First-principles data

Crystal; Space group; Functional; Result
monoclinic Pb15Zr16PoO48; Cm, no. 8; DFT-r2SCAN; total spin moment 0.00 μB per formula unit
Y5SbSe4; Immm; r2SCAN+rVV10; total spin moment 0.00 μB/formula unit
trigonal Zr14C10O2N3; P-3m1, no. 164; DFT-r2SCAN; total magnetic moment 0.00 μB per formula unit
Bi2Cd2S3I4; P-3m1; r2SCAN+D4; total magnetic moment per formula unit 0.00 μB
cubic Pt4CuAl7; P-43m, no. 215; DFT-r2SCAN; total spin moment per formula unit 0.00 μB
trigonal Li2Pt2Sn; P3m1, no. 156; DFT-r2SCAN; magnetic moment per formula unit 0.00 μB
orthorhombic arsenic anhydride; -; DFT-r2SCAN; magnetic moment per formula unit 0.00 μB
orthorhombic LaMnGe2; Cmcm, no. 63; DFT-r2SCAN; magnetic moment 0.00 μB per formula unit